First-principles data

We ran r2SCAN on VB₃ (C2/m) (spin-orbit: if heavy) and found that its logarithmic average phonon frequency ω_log in r2SCAN, including any spin-orbit correction is 54.1 meV and its product λ⟨ω²⟩ of EPC constant and mean square phonon frequency in r2SCAN, with any SOC correction is 880 meV².